First-principles data

AlIn$_2$P$_3$ (I$\bar{4}$m2)
functional: r²SCAN+rVV10
density: 4.09 g/cm³
energy above competing phases: 14 meV/atom
cohesive energy: 3.74 eV/atom

a-Ta$_{0.5}$Ti$_{0.3}$Pb$_{0.2}$O$_x$
functional: r²SCAN+rVV10
remark: a learned potential made the glass
density: 7.019 g/cm³
Young's modulus: 83.6 GPa
mean coordination of the cations: 5.87
mean bond length: 2.102 Å
formation energy: -2.90 eV/atom

YFeO3 (R-3c)
functional: r²SCAN
density: 5.69 g/cm³
energy above competing phases: 74 meV/atom
cohesive energy: 6.20 eV/atom
experimental value: YFeO3 (perovskite, Pnma): density 5.667 g/cm³ (from unit-cell volume)

FeAu2RhO4 (P2/m)
functional: r²SCAN+U
density: 10.19 g/cm³
energy above competing phases: 36 meV/atom

NZnZr (Pmma)
functional: r²SCAN
density: 7.38 g/cm³
energy above competing phases: 45 meV/atom
cohesive energy: 5.24 eV/atom
states at Fermi level: 0.27 per eV per atom

N$_7$P$_3$Sb$_2$ (C2/c)
functional: r²SCAN
density: 5.08 g/cm³
cohesive energy: 4.27 eV/atom

SrGe3 (I4/mmm)
functional: r²SCAN
density: 5.57 g/cm³
energy above competing phases: 144 meV/atom
cohesive energy: 3.64 eV/atom
states at Fermi level: 0.38 per eV per atom

MoW$_3$ (P2/m)
functional: r²SCAN
density: 16.96 g/cm³
mean distance to the nearest neighbour: 2.739 Å
lattice constant a: 2.742 Å
lattice constant b: 4.474 Å
lattice constant c: 5.249 Å
β of the conventional cell: 100.0 °

AgAsBa$_2$O$_6$ (I4/m)
functional: HSE
density: 6.783 g/cm³
mean distance to the nearest neighbour: 2.048 Å
lattice constant a: 5.483 Å
lattice constant c: 9.014 Å
mean distance from the As site to its 6 nearest neighbours: 1.864 Å

Cu$_3$Po$_4$Ta (Fmm2)
functional: r²SCAN
density: 8.79 g/cm³
energy above competing phases: 78 meV/atom
cohesive energy: 3.53 eV/atom

AlGa$_2$Mn$_2$Si (Pmm2)
functional: r²SCAN
density: 6.17 g/cm³
energy above competing phases: 141 meV/atom
cohesive energy: 3.51 eV/atom
states at Fermi level: 0.38 per eV per atom

a-Si-Al-Y-O-N (cation ratio Si:Al:Y = 47:30:23, N/(N+O) = 0.13)
functional: a learned potential
density: 3.286 g/cm³
number density: 77.198 atoms/nm³
mean coordination of the cations: 4.684

MgSnTe$_2$ (R$\bar{3}$m)
functional: r²SCAN+rVV10
density: 5.67 g/cm³
energy above competing phases: 54 meV/atom
cohesive energy: 3.18 eV/atom
states at Fermi level: 0.02 per eV per atom

GeNiO$_4$Zn (Imma)
functional: r²SCAN+U
density: 6.09 g/cm³
energy above competing phases: 49 meV/atom

LaMg3Ir (P21/m)
functional: r²SCAN+rVV10
density: 5.81 g/cm³
energy above competing phases: 44 meV/atom
cohesive energy: 3.80 eV/atom
states at Fermi level: 0.48 per eV per atom

AuS$_2$Sc (R$\bar{3}$m)
functional: r²SCAN
density: 5.587 g/cm³
mean distance to the nearest neighbour: 2.361 Å
lattice constant a: 3.792 Å
lattice constant c: 21.92 Å
mean distance from the Sc site to its 6 nearest neighbours: 2.580 Å

CoIr$_3$ (Pm$\bar{3}$m)
functional: r²SCAN
density: 19.74 g/cm³
mean distance to the nearest neighbour: 2.664 Å
lattice constant a: 3.767 Å
mean distance from the Co site to its 12 nearest neighbours: 2.664 Å

CuIn$_5$Se$_8$ (P$\bar{4}$2m)
functional: r²SCAN
density: 5.34 g/cm³
energy above competing phases: -2 meV/atom
cohesive energy: 3.23 eV/atom

beta-tetraphosphorus pentasulfide
functional: r²SCAN+D4
density: 2.26 g/cm³
energy above competing phases: 19 meV/atom
experimental value: density 2.26 g/cm³ (β, single crystal, X-ray density, X-ray diffraction)

AgCa$_4$MgSi$_2$ (I4/mcm)
functional: r²SCAN
density: 2.97 g/cm³
cohesive energy: 3.18 eV/atom
states at Fermi level: 0.506 per eV per atom

an amorphous solid of 12.2% Sc2O3, 22.0% Al2O3, 65.8% SiO2 by moles
functional: r²SCAN+rVV10
remark: a learned potential made the glass
density: 2.78 g/cm³

GeSi (P6$_3$/mmc)
functional: r²SCAN
density: 4.702 g/cm³
mean distance to the nearest neighbour: 2.612 Å
lattice constant a: 3.765 Å
lattice constant c: 5.795 Å
shortest distance from Si to another atom: 2.612 Å

CoPtY$_2$ (Amm2)
functional: r²SCAN
density: 8.20 g/cm³

LiVO$_3$·H$_2$O (P2$_1$/m)
functional: r²SCAN+rVV10
density: 2.87 g/cm³
cohesive energy: 4.82 eV/atom